Calculated properties

orthorhombic perovskite BiInO₃ [Pna2₁]
functional: PBEsol
unit cell volume: 279.6 Å³
number of atoms in the cell: 20
volume per atom: 13.98 Å³

BaPbPd [P2₁3]
functional: r2SCAN+rVV10
unit cell volume: 377.5 Å³
number of atoms in the cell: 12

Ni₂Si [Fm3̄m]
functional: SevenNet-l3i5 (machine-learned potential)
unit cell volume: 149.9 Å³
number of atoms in the cell: 12

In₂Se₆Zn₃ [R3]
functional: r2SCAN
unit cell volume (hexagonal axes, 33 atoms): 849.0 Å³
volume per atom: 25.73 Å³

MAX-phase GaNTi₂
functional: PBEsol
unit cell volume (Z = 2): 101.2 Å³
volume per atom: 12.65 Å³

BiF₆Sb [R3]
functional: r2SCAN+rVV10
unit cell volume (hexagonal axes, 24 atoms): 358.1 Å³
volume per atom: 14.92 Å³

O₄TaV [Cmmm]
functional: PBEsol
unit cell volume: 130.8 Å³
number of formula units Z: 2

Au₂Cd₂La [I4/mmm]
functional: HSE06
unit cell volume (Z = 2): 236.8 Å³

Hf₂NbOZr [P4/mmm]
functional: r2SCAN
unit cell volume: 88.50 Å³
number of formula units Z: 1

Ge₂V [I4/mmm]
functional: HSE06
unit cell volume (6 atoms): 85.56 Å³

defect chalcopyrite Ga₂S₄Zn [I4̄]
functional: PBE+D4
unit cell volume: 285.6 Å³
number of formula units Z: 2

BeHgMg₂Te₆Zn₂ [C2]
functional: MACE-MPA-0 (machine-learned potential)
unit cell volume: 747.5 Å³
number of formula units Z: 2

As₃SbY₄ [Cmmm]
functional: HSE06
unit cell volume: 413.1 Å³
number of atoms in the cell: 16

CaMg30FeO32 [P4/mmm]
functional: r2SCAN+U
unit cell volume (Z = 1): 606.7 Å³

beta-MoSi2 [P6222]
functional: r2SCAN
unit cell volume (Z = 3): 119.7 Å³
volume per atom: 13.30 Å³

LaLiOS [P4/nmm]
functional: r2SCAN
unit cell volume: 141.1 Å³
number of formula units Z: 2